{"formula": "ZrFe6Sn6", "sg": "P6/mmm", "xc": "r2SCAN+rVV10", "cell volume (13 atoms) [Å³]": 219.6, "volume per atom [Å³]": 16.89}
{"formula": "MgAl3C2N", "sg": "P6_3/mmc, no. 194", "xc": "r2SCAN+rVV10", "cell volume (14 atoms) [Å³]": 153.4, "volume per atom [Å³]": 10.96}
{"formula": "Zn3BN3", "sg": "P4/mmm", "xc": "SevenNet-l3i5 (machine-learned potential)", "cell volume [Å³]": 74.69, "number of formula units Z": 1}
{"formula": "GaB2P3", "sg": "P3m1, no. 156", "xc": "PBEsol", "cell volume (6 atoms) [Å³]": 84.82, "volume per atom [Å³]": 14.14}
{"formula": "AlPdNiIn", "sg": "F-43m, no. 216", "xc": "SevenNet-l3i5 (machine-learned potential)", "cell volume (16 atoms) [Å³]": 243.7}
{"formula": "CdZn3S4", "sg": "P3m1, no. 156", "xc": "PET-MAD-S 1.6+D3(BJ) (machine-learned potential)", "cell volume [Å³]": 165.0, "number of atoms in the cell": 8}
{"formula": "rock-salt ZrN", "sg": "Fm-3m, no. 225", "xc": "BLYP", "cell volume (8 atoms) [Å³]": 100.7}
{"formula": "α-NaBH4", "sg": "F-43m, no. 216", "xc": "r2SCAN", "cell volume [Å³]": 221.0, "number of formula units Z": 4}
{"formula": "Sc3O3(AsO4)", "sg": "R3m, no. 160", "xc": "HSE06", "cell volume (hexagonal axes, 33 atoms) [Å³]": 449.5}
{"formula": "Mg2Co3P", "sg": "R-3m, no. 166", "xc": "r2SCAN", "cell volume (hexagonal axes, 18 atoms) [Å³]": 226.1}
{"formula": "TiSn2O6", "sg": "P312", "xc": "r2SCAN", "cell volume [Å³]": 102.5, "number of atoms in the cell": 9}
{"formula": "Rb3SiH3S2", "sg": "I4cm, no. 108", "xc": "HSE06", "cell volume [Å³]": 938.2, "number of atoms in the cell": 36}
{"formula": "Pb3CdSnTe5", "sg": "Cm, no. 8", "xc": "r2SCAN", "cell volume [Å³]": 658.3, "number of atoms in the cell": 20, "volume per atom [Å³]": 32.91}
{"formula": "CaPt3Al2", "sg": "P6/mmm, no. 191", "xc": "r2SCAN+D3(BJ)-ATM", "cell volume [Å³]": 104.7, "number of atoms in the cell": 6, "volume per atom [Å³]": 17.46}
{"formula": "BaSrHf2O6", "sg": "P4/mmm, no. 123", "xc": "r2SCAN", "cell volume [Å³]": 142.7, "number of formula units Z": 1}
{"formula": "γ-Ge3N4", "sg": "Fd-3m", "xc": "revPBE+D3(BJ)", "cell volume [Å³]": 561.1, "number of atoms in the cell": 56, "volume per atom [Å³]": 10.02}
{"formula": "In4AlGaAs4Sb2", "sg": "P3m1, no. 156", "xc": "PBEsol", "cell volume (12 atoms) [Å³]": 341.8}
{"formula": "Ba", "sg": "Im-3m, no. 229", "xc": "r2SCAN+rVV10", "cell volume (2 atoms) [Å³]": 125.5}
{"formula": "Sr2TiSnO6", "sg": "Fm-3m, no. 225", "xc": "rigid-ion Morse (force field)", "cell volume [Å³]": 509.4, "number of formula units Z": 4, "volume per atom [Å³]": 12.73}
{"formula": "Fe2Pt", "sg": "P-3m1, no. 164", "xc": "MEAM (force field)", "cell volume (Z = 2) [Å³]": 76.39}
{"formula": "ZrMnCo4ZnSn", "sg": "P4/mmm, no. 123", "xc": "r2SCAN", "cell volume (Z = 1) [Å³]": 110.4, "volume per atom [Å³]": 13.80}
{"formula": "GaSb", "xc": "PW91", "cell volume [Å³]": 238.5, "number of atoms in the cell": 8}
{"formula": "Ba2MgCd3Bi4", "sg": "P-4m2, no. 115", "xc": "r2SCAN+rVV10", "cell volume [Å³]": 320.2, "number of atoms in the cell": 10, "volume per atom [Å³]": 32.02}
{"formula": "ZrSSe", "sg": "P-3m1, no. 164", "xc": "rVV10", "cell volume [Å³]": 147.3, "number of formula units Z": 2}
{"formula": "AuScPb2", "sg": "Fm-3m, no. 225", "xc": "r2SCAN", "cell volume (Z = 4) [Å³]": 383.8}
{"formula": "Ta2TiCN2", "sg": "Pm, no. 6", "xc": "PBE", "cell volume (Z = 1) [Å³]": 68.61, "volume per atom [Å³]": 11.44}
{"formula": "Ti3Zn2CuGa6", "sg": "C2/m, no. 12", "xc": "HSE06", "cell volume (24 atoms) [Å³]": 355.5}
{"formula": "monoclinic Bi3FeMo2O12", "xc": "r2SCAN+U", "cell volume [Å³]": 995.8, "number of formula units Z": 4, "volume per atom [Å³]": 13.83}
{"formula": "HfZr3NbN5", "sg": "Imm2, no. 44", "xc": "SevenNet-l3i5 (machine-learned potential)", "cell volume (Z = 2) [Å³]": 237.9, "volume per atom [Å³]": 11.90}
{"formula": "Si2C3", "sg": "I-4m2, no. 119", "xc": "TM", "cell volume [Å³]": 186.8, "number of formula units Z": 4}
{"formula": "Ag2Zn3Ga2", "sg": "C2/m, no. 12", "xc": "PBEsol", "remark": "doubtful: it relaxed to a cell whose proportions differ from the given one's by over 8%", "cell volume (Z = 2) [Å³]": 219.4}
{"formula": "In4Ge4Si4AsP3", "sg": "P2_1, no. 4", "xc": "r2SCAN+rVV10", "cell volume [Å³]": 747.8, "number of atoms in the cell": 32}